Calculations on Ac2Ca3O14Sb3 (C2/m) with DFT-HSE06 yield a theoretical energy gap for one spin direction of 4.14 eV.
Calculations on SrLaIr2Ge4 (Amm2) with DFT-r2SCAN yield a second-order elastic constant C44 of 41.9 GPa, a second-order elastic constant C55 of 40.8 GPa and a second-order elastic constant C66 of 27.4 GPa.
Calculations on N on the Se site in CuLaOSe (P4/nmm) with r2SCAN with HSE06 band edges yield a (0/1-) level relative to the valence band maximum of 0.88 eV and a (0/1-) level's depth below the conduction band minimum of 1.83 eV.
Calculations on a Cl–vacancy defect pair (Cl(Te)–V(Te)) in zinc-blende CdTe (F-43m) with DFT-HSE06 (remark: the host may rearrange around Cl_Te–v_Te(+1); the host may rearrange around Cl_Te–v_Te(-1)) yield a (1+/1-) level relative to the valence band maximum of 1.44 eV and a (1+/1-) level's depth below the conduction band minimum of 0.07 eV.